DFT results

| Crystal | Symmetry | Functional | Result |
|---|---|---|---|
| tetragonal SrMg2As2 (strontium magnesium arsenide) | I4/mmm, no. 139 | DFT-PBEsol | conventional cell volume (Z = 2) 238.2 Å³; volume per atom 23.82 Å³ |
| NbMoCu2Al4 | P-4m2 | DFT-HSE06 | conventional cell volume (8 atoms) 117.5 Å³; volume per atom 14.68 Å³ |
| monoclinic Cs2CuRbS4TeW | P21/m, no. 11 | DFT-PBEsol | conventional cell volume 689.8 Å³; number of formula units Z 2; volume per atom 34.49 Å³ |
| Ba6Zn2MnHfMo2O18 | Immm | DFT-r2SCAN | conventional cell volume 800.4 Å³; number of atoms in the cell 60; volume per atom 13.34 Å³ |
| rhombohedral Li4Pt3Si (lithium platinum silicide) | R32, no. 155 | DFT-r2SCAN | conventional cell volume (hexagonal axes, Z = 6) 680.6 Å³ |
| C54-titanium disilicide | - | DFT-PBEsol | conventional cell volume (Z = 8) 330.9 Å³ |
| trigonal As2Ga2InSb | P3m1, no. 156 | PET-MAD-S 1.6+D3(BJ) (machine-learned potential) | conventional cell volume (6 atoms) 157.3 Å³; volume per atom 26.21 Å³ |
| monoclinic Li3Co5O10 (lithium cobalt oxide) | C2/c, no. 15 | r2SCAN+U | conventional cell volume (Z = 4) 671.0 Å³ |
| rhombohedral LiScS2 (lithium scandium sulfide) | R-3m, no. 166 | DFT-HSE06 | conventional cell volume (hexagonal axes, Z = 3) 213.5 Å³ |
| tetragonal europium hydride chloride | P4/nmm, no. 129 | DFT-PBEsol | conventional cell volume 104.6 Å³; number of formula units Z 2 |
| cubic LaN2 (lanthanum nitride) | Fm-3m, no. 225 | PET-OMAD-S (machine-learned potential) | conventional cell volume (12 atoms) 186.9 Å³ |
| platinum | - | DFT-PBE | conventional cell volume 62.49 Å³; number of atoms in the cell 4 |
| chalcopyrite AgFeSe2 | - | HSE06+D3 | conventional cell volume 373.9 Å³; number of formula units Z 4 |
| monoclinic dibismuth tritelluride | C2/m, no. 12 | PBEsol+D3(BJ) | conventional cell volume (Z = 2) 323.1 Å³ |
| trigonal Cd4S3Se | P3m1, no. 156 | PET-OMAD-S (machine-learned potential) | conventional cell volume 204.5 Å³; number of formula units Z 1 |
| ThReSi | I41md | DFT-r2SCAN | conventional cell volume (12 atoms) 256.0 Å³ |
| Y2ScInN4 | R3m | DFT-PBE | conventional cell volume (hexagonal axes) 323.9 Å³; number of atoms in the cell 24 |
| Ag2MgSnSTe3 | Cc | HISS | conventional cell volume 984.7 Å³; number of atoms in the cell 32 |
| orthorhombic CuCrSnTe4 (copper chromium tin telluride) | Imma, no. 74 | DFT-r2SCAN | conventional cell volume 778.7 Å³; number of formula units Z 4 |
| rhombohedral PPbTe3 | R-3, no. 148 | DFT (LDA) | conventional cell volume (hexagonal axes) 926.1 Å³; number of formula units Z 6 |
| trigonal SiSn | P-3m1, no. 164 | GFN1-xTB (tight binding) | conventional cell volume 105.5 Å³; number of formula units Z 2 |
| hexagonal Ir-Co compound IrCo5 | P-62m, no. 189 | r2SCAN+rVV10 | conventional cell volume 67.76 Å³; number of atoms in the cell 6 |
| low quartz (silicon(IV) oxide) | - | non-SCC DFTB (tight binding) | conventional cell volume 110.7 Å³; number of atoms in the cell 9; volume per atom 12.30 Å³ |
| orthorhombic calcium zirconium trioxide | Cmcm, no. 63 | r2SCAN+rVV10 | conventional cell volume 520.0 Å³; number of formula units Z 8 |
| ZrTa8Te | P4/nmm | DFT-PBE | conventional cell volume 398.6 Å³; number of atoms in the cell 20 |
| triclinic C9H9ClN2O2 | P-1, no. 2 | HSE06+D3(BJ) | conventional cell volume (46 atoms) 457.7 Å³; volume per atom 9.951 Å³ |
| monoclinic As2F11I2 | C2, no. 5 | rev-vdW-DF2 | conventional cell volume (30 atoms) 503.8 Å³ |
| orthorhombic LaZn3Ge (lanthanum zinc germanide) | Cmcm, no. 63 | r2SCAN+rVV10 | conventional cell volume 378.8 Å³; number of formula units Z 4 |
| In4Ga2Se5S | P3m1 | r2SCAN+D3(BJ) | conventional cell volume (12 atoms) 327.2 Å³; volume per atom 27.26 Å³ |
| rhombohedral AuIInN | R3m, no. 160 | rev-vdW-DF2 | conventional cell volume (hexagonal axes, 12 atoms) 258.7 Å³ |
| tetragonal Cs2AuBr (cesium gold bromide) | P4/mmm, no. 123 | WC | conventional cell volume (4 atoms) 148.4 Å³; volume per atom 37.11 Å³ |
| LiCoAl2 | Fm-3m | DFT-PBE | conventional cell volume 201.2 Å³; number of atoms in the cell 16; volume per atom 12.57 Å³ |